Calculated properties

Formula & Space group & Method & Unit cell volume (hexagonal axes) [Å³] & Number of atoms in the cell \\
\hline
dicalcium nitride (Ca2N) & R-3m & LDA & 200.6 & 9 \\